Calculated properties

compound  symmetry  system  theory  remark  result
amorphous zinc indium oxide (Zn₀.₅₈In₀.₄₂O₁.₂₁)  -  -  r2SCAN+rVV10  a learned potential made the glass  mean Born charge (In) 3.20 e; mean Born charge (O) -2.12 e; mean Born charge (Zn) 2.12 e
MoSb₂O₆  P-1, triclinic  -  r2SCAN shifted to the HSE06 gap  -  theoretical onset above band gap 0.43 eV; onset of direct absorption at 10 per μm 3.23 eV; direct absorption at 589 nm 0.00 per μm; efficiency of an ideal solar cell 0.5 μm thick by direct absorption 6.8 %
VO₂F  Cc, monoclinic  -  DFT (r2SCAN)  -  distance to the next valence band 0.06 eV
BaPr₂PdO₅  P4/mbm, tetragonal  -  DFT (r2SCAN)  -  electrons per atom (filled shells, Ba 5p) 5.9; band centre from the valence band top (filled shells, Ba 5p) -11.66 eV; electrons per atom (filled shells, Pr 5d) 1.3; band centre from the valence band top (filled shells, Pr 5d) -2.78 eV; electrons per atom (filled shells, Pd 4d) 8.5; band centre from the valence band top (filled shells, Pd 4d) -2.20 eV
ZnTaO₃F  P-1, triclinic  Co_Zn  hybrid DFT (HSE06)  -  transition level above valence band (-1/-2) 5.94 eV; transition level below conduction band (-1/-2) 0.03 eV
Y₂CF₂  P-3m1, trigonal  conduction-band electrons  r2SCAN with spin–orbit coupling  -  Seebeck coefficient at 300 K (doping 1e+18 per cm³) -542 μV/K; Seebeck coefficient at 300 K (doping 1e+19 per cm³) -345 μV/K; Seebeck coefficient at 300 K (doping 1e+20 per cm³) -161 μV/K; Seebeck coefficient at 300 K (doping 1e+21 per cm³) -45 μV/K
Cs2CdO2  C2/m  -  r2SCAN+rVV10 shifted to the HSE06 gap  -  onset of direct absorption at 1 per μm 3.11 eV; theoretical onset above band gap 0.37 eV; onset of direct absorption at 10 per μm 4.09 eV; direct absorption at 589 nm 0.00 per μm; efficiency of an ideal solar cell 0.5 μm thick by direct absorption 4.0 %
SrNiSi₂  Cmcm, orthorhombic  -  DFT (r2SCAN)  -  elastic constant (C11) 139 GPa; elastic constant (C12) 56.1 GPa; elastic constant (C13) 41.5 GPa; elastic constant (C22) 150 GPa; elastic constant (C23) 77.2 GPa; elastic constant (C33) 179 GPa